Calculated properties

## Zn2CrV3O8 (space group R-3, no. 148), absolute temperature 300 K
r2SCAN+U results
wavenumber below which modes carry 50% of the heat in a polycrystal with 100 nm grains: 106 cm^-1
wavenumber below which modes carry 90% of the heat in a polycrystal with 100 nm grains: 249 cm^-1

## B2AsP (space group P-4m2), at 600 K
DFT-r2SCAN results
wavenumber below which modes carry 50% of the heat in a polycrystal with 100 nm grains: 192 cm^-1
wavenumber below which modes carry 90% of the heat in a polycrystal with 100 nm grains: 317 cm^-1

## Ca5CoO6 (space group C2/m, no. 12), absolute temperature 300 K
r2SCAN+U results
wavenumber below which modes carry 50% of the heat in a polycrystal with 100 nm grains: 145 cm^-1
wavenumber below which modes carry 90% of the heat in a polycrystal with 100 nm grains: 369 cm^-1

## TlMnAs3S6 (space group P31c), at 300 K
DFT-r2SCAN results
wavenumber below which modes carry 50% of the heat in a polycrystal with 100 nm grains: 56 cm^-1
wavenumber below which modes carry 90% of the heat in a polycrystal with 100 nm grains: 290 cm^-1

## YWN3 (space group Ama2), at 600 K
DFT-r2SCAN results
wavenumber below which modes carry 50% of the heat in a polycrystal with 100 nm grains: 82 cm^-1
wavenumber below which modes carry 90% of the heat in a polycrystal with 100 nm grains: 361 cm^-1

## LaSb3O9 (space group Cmcm, no. 63), absolute temperature 600 K
DFT-r2SCAN results
wavenumber below which modes carry 50% of the heat in a polycrystal with 100 nm grains: 82 cm^-1
wavenumber below which modes carry 90% of the heat in a polycrystal with 100 nm grains: 288 cm^-1

## VSb3Se8 (space group R-3m, no. 166), absolute temperature 600 K
r2SCAN+rVV10 results
wavenumber below which modes carry 50% of the heat in a polycrystal with 100 nm grains: 45 cm^-1
wavenumber below which modes carry 90% of the heat in a polycrystal with 100 nm grains: 95 cm^-1

## ZnPSeS2 (space group C2/m, no. 12), absolute temperature 300 K
r2SCAN+rVV10 results
wavenumber below which modes carry 50% of the heat in a polycrystal with 100 nm grains: 40 cm^-1
wavenumber below which modes carry 90% of the heat in a polycrystal with 100 nm grains: 112 cm^-1

## MgNi2O3 (space group Immm), at 600 K
r2SCAN+U results
wavenumber below which modes carry 50% of the heat in a polycrystal with 100 nm grains: 136 cm^-1
wavenumber below which modes carry 90% of the heat in a polycrystal with 100 nm grains: 342 cm^-1

## Na3Mn2SbO6 (space group C2/m, no. 12), absolute temperature 600 K
r2SCAN+U results
wavenumber below which modes carry 50% of the heat in a polycrystal with 100 nm grains: 84 cm^-1
wavenumber below which modes carry 90% of the heat in a polycrystal with 100 nm grains: 234 cm^-1

## TiOBr (space group Pmmn, no. 59), absolute temperature 600 K
r2SCAN+U+rVV10 results
wavenumber below which modes carry 50% of the heat in a polycrystal with 100 nm grains: 109 cm^-1
wavenumber below which modes carry 90% of the heat in a polycrystal with 100 nm grains: 542 cm^-1

## Hg2GeO4 (space group Fddd, no. 70), absolute temperature 300 K
r2SCAN+rVV10 results
wavenumber below which modes carry 50% of the heat in a polycrystal with 100 nm grains: 51 cm^-1
wavenumber below which modes carry 90% of the heat in a polycrystal with 100 nm grains: 152 cm^-1

## AgGaSe2 (space group P-4m2, no. 115), absolute temperature 300 K
r2SCAN+rVV10 results
wavenumber below which modes carry 50% of the heat in a polycrystal with 100 nm grains: 61 cm^-1
wavenumber below which modes carry 90% of the heat in a polycrystal with 100 nm grains: 141 cm^-1

## NiAu2F8 (space group P2_1/c, no. 14), absolute temperature 300 K
r2SCAN+U results
wavenumber below which modes carry 50% of the heat in a polycrystal with 100 nm grains: 43 cm^-1
wavenumber below which modes carry 90% of the heat in a polycrystal with 100 nm grains: 155 cm^-1

## NdEr3S6 (space group P21/m), at 300 K
DFT-r2SCAN results
wavenumber below which modes carry 50% of the heat in a polycrystal with 100 nm grains: 58 cm^-1
wavenumber below which modes carry 90% of the heat in a polycrystal with 100 nm grains: 114 cm^-1

## Ca2OsH6 (space group Fm-3m), at 300 K
DFT-r2SCAN results
wavenumber below which modes carry 50% of the heat in a polycrystal with 100 nm grains: 100 cm^-1
wavenumber below which modes carry 90% of the heat in a polycrystal with 100 nm grains: 188 cm^-1

## SrV2(P2O7)2 (space group P-1), at 300 K
r2SCAN+U results
wavenumber below which modes carry 50% of the heat in a polycrystal with 100 nm grains: 98 cm^-1
wavenumber below which modes carry 90% of the heat in a polycrystal with 100 nm grains: 350 cm^-1

## AgMgCr4Se8 (space group F-43m, no. 216), absolute temperature 300 K
DFT-r2SCAN results
wavenumber below which modes carry 50% of the heat in a polycrystal with 100 nm grains: 44 cm^-1
wavenumber below which modes carry 90% of the heat in a polycrystal with 100 nm grains: 120 cm^-1

## CuIrSiS4 (space group Imma, no. 74), absolute temperature 300 K
DFT-r2SCAN results
wavenumber below which modes carry 50% of the heat in a polycrystal with 100 nm grains: 79 cm^-1
wavenumber below which modes carry 90% of the heat in a polycrystal with 100 nm grains: 209 cm^-1

## layered LiCoO2, absolute temperature 300 K
r2SCAN+U results
wavenumber below which modes carry 50% of the heat in a polycrystal with 100 nm grains: 217 cm^-1
wavenumber below which modes carry 90% of the heat in a polycrystal with 100 nm grains: 339 cm^-1

## Ca2Ag3RuO6 (space group C2/m), at 300 K
DFT-r2SCAN results
wavenumber below which modes carry 50% of the heat in a polycrystal with 100 nm grains: 119 cm^-1
wavenumber below which modes carry 90% of the heat in a polycrystal with 100 nm grains: 241 cm^-1

## ScNbIr2Bi2 (space group Pmn2_1, no. 31), absolute temperature 300 K
DFT-r2SCAN results
wavenumber below which modes carry 50% of the heat in a polycrystal with 100 nm grains: 59 cm^-1
wavenumber below which modes carry 90% of the heat in a polycrystal with 100 nm grains: 103 cm^-1

## AuAlTe (space group C2/m, no. 12), absolute temperature 300 K
r2SCAN+rVV10 results
wavenumber below which modes carry 50% of the heat in a polycrystal with 100 nm grains: 38 cm^-1
wavenumber below which modes carry 90% of the heat in a polycrystal with 100 nm grains: 88 cm^-1

## CaScGaS4 (space group Imma, no. 74), absolute temperature 600 K
DFT-r2SCAN results
wavenumber below which modes carry 50% of the heat in a polycrystal with 100 nm grains: 71 cm^-1
wavenumber below which modes carry 90% of the heat in a polycrystal with 100 nm grains: 170 cm^-1

## Sr2PdSn2O8 (space group C2/m), at 600 K
DFT-r2SCAN results
wavenumber below which modes carry 50% of the heat in a polycrystal with 100 nm grains: 70 cm^-1
wavenumber below which modes carry 90% of the heat in a polycrystal with 100 nm grains: 187 cm^-1

## Zr(PO4)F (space group C2/c), at 600 K
DFT-r2SCAN results
wavenumber below which modes carry 50% of the heat in a polycrystal with 100 nm grains: 69 cm^-1
wavenumber below which modes carry 90% of the heat in a polycrystal with 100 nm grains: 340 cm^-1

## NiAlCrO4 (space group P4_122, no. 91), absolute temperature 600 K
r2SCAN+U results
wavenumber below which modes carry 50% of the heat in a polycrystal with 100 nm grains: 116 cm^-1
wavenumber below which modes carry 90% of the heat in a polycrystal with 100 nm grains: 265 cm^-1

## YNbO4 (space group P2/c, no. 13), absolute temperature 300 K
DFT-r2SCAN results
wavenumber below which modes carry 50% of the heat in a polycrystal with 100 nm grains: 105 cm^-1
wavenumber below which modes carry 90% of the heat in a polycrystal with 100 nm grains: 337 cm^-1

## SnWO4 (space group P2_1/c, no. 14), absolute temperature 300 K
DFT-r2SCAN results
wavenumber below which modes carry 50% of the heat in a polycrystal with 100 nm grains: 42 cm^-1
wavenumber below which modes carry 90% of the heat in a polycrystal with 100 nm grains: 323 cm^-1

## 24R-SiC, absolute temperature 300 K
DFT-r2SCAN results
wavenumber below which modes carry 50% of the heat in a polycrystal with 100 nm grains: 302 cm^-1
wavenumber below which modes carry 90% of the heat in a polycrystal with 100 nm grains: 460 cm^-1

## Mn2GeSe4 (space group Pnma), at 300 K
DFT-r2SCAN results
wavenumber below which modes carry 50% of the heat in a polycrystal with 100 nm grains: 43 cm^-1
wavenumber below which modes carry 90% of the heat in a polycrystal with 100 nm grains: 105 cm^-1

## ZnS (space group P3m1), at 600 K
DFT-r2SCAN results
wavenumber below which modes carry 50% of the heat in a polycrystal with 100 nm grains: 68 cm^-1
wavenumber below which modes carry 90% of the heat in a polycrystal with 100 nm grains: 139 cm^-1